* Ca5Ge2N6 in C2/c: HSE06 enthalpy of formation -0.8 eV/atom